First-principles data

r2SCAN gives RbPtSi [Cmce, No. 64] a volume of the conventional unit cell (24 atoms) of 697.2 Å³.
r2SCANh gives La2MgSiO6 [R-3, No. 148] a volume of the conventional unit cell (hexagonal axes, 30 atoms) of 329.7 Å³.
PBE gives orthorhombic copper germanium selenide a volume of the conventional unit cell (Z = 2) of 269.6 Å³ and a volume per atom of 22.47 Å³.
PBEsol gives Sr2Pd2TeSeO12 [C2, No. 5] a volume of the conventional unit cell of 486.3 Å³, a number of formula units Z of 2 and a volume per atom of 13.51 Å³.
r2SCAN predicts that Sn2HgZn3Te6 [P3m1, No. 156] has a volume of the conventional unit cell (12 atoms) of 412.0 Å³ and a volume per atom of 34.33 Å³.
r2SCAN predicts that erbium stannate [Fd-3m, No. 227] has a volume of the conventional unit cell (Z = 8) of 1102 Å³.
PBEsol gives silver chromite [R3m, No. 160] (remark: not the ground state) a volume of the conventional unit cell (hexagonal axes, 12 atoms) of 136.8 Å³.
r2SCAN predicts that Rb2Cd2Si2O7 [P-31m, No. 162] has a volume of the conventional unit cell (13 atoms) of 175.5 Å³.
r2SCAN+rVV10 gives LiCu3HfTe4 [P-43m, No. 215] a volume of the conventional unit cell of 229.0 Å³, a number of formula units Z of 1 and a volume per atom of 25.45 Å³.
PBE predicts that orthorhombic SRO has a volume of the conventional unit cell (20 atoms) of 248.3 Å³.
r2SCAN gives Rh3TiTe6 [P-31c] a volume of the conventional unit cell of 479.2 Å³, a number of formula units Z of 2 and a volume per atom of 23.96 Å³.
r2SCAN predicts that wurtzite cadmium oxide has a volume of the conventional unit cell of 65.88 Å³, a number of formula units Z of 2 and a volume per atom of 16.47 Å³.
PBEsol predicts that R-Nb2O5 [C2/m] has a volume of the conventional unit cell (Z = 2) of 194.1 Å³ and a volume per atom of 13.87 Å³.
PBEsol gives La2Si [Cmcm, No. 63] a volume of the conventional unit cell of 348.4 Å³ and a number of atoms in the cell of 12.
HSE06 gives TiSi3C4 [Cm, No. 8] a volume of the conventional unit cell of 175.1 Å³, a number of formula units Z of 2 and a volume per atom of 10.94 Å³.
PBEsol predicts that Nb2SiB2 [Pmmn, No. 59] has a volume of the conventional unit cell (Z = 2) of 114.4 Å³.